With r²SCAN+U, we obtain for a neutral O vacancy in Mg4Mo3O12 (space group Pnma) (site 8d at 0.02 0.62 0.28, O-rich) a variation of the total magnetic moment of 0.0 μ_B. With DFT (r2SCAN), we obtain for a neutral Ca-site vacancy (VCa) in calcium hafnate (space group R-3, No. 148) (Ca-rich) a variation of the total magnetic moment of 0.0 μ_B. Calculations on a neutral Zn-site vacancy (VZn) in spinel zinc ferrite (Zn-rich) with r²SCAN+U yield a variation of the total magnetic moment of 2 μ_B. With DFT (r2SCAN), we obtain for a neutral Zn-site vacancy (VZn) in La₂ZnO₄ (space group Pnma, No. 62) (Zn-rich) a variation of the total magnetic moment of 0.0 μ_B. With DFT (r2SCAN), we obtain for a neutral Mg-site vacancy (VMg) in clinopyroxene magnesium metagermanate (space group C2/c, No. 15) (lattice site 4e, (x, y, z) = (0, 0.09, 0.25), at the Mg-rich chemical potential) a variation of the total magnetic moment of 0.0 μ_B. With r²SCAN+U, we obtain for a neutral O-site vacancy (VO) in Sr₂CoTeO₆ (space group P2₁/c, No. 14) (lattice site 4e, (x, y, z) = (0.2, 0.01, 0.26), at the O-rich chemical potential) a variation of the total magnetic moment of 0.0 μ_B. Calculations on a neutral O-site vacancy (VO) in La₃MoO₇ (space group P2₁2₁2₁, No. 19) (4a site (0.21, 0.96, 0.87), O-rich conditions) with r²SCAN+U yield a variation of the total magnetic moment of 2 μ_B. Calculations on a neutral Mo-site vacancy (v_Mo) in CrVMoO₇ (space group P-1, No. 2) (Mo-rich) with r²SCAN+U yield a variation of the total magnetic moment of 0.0 μ_B.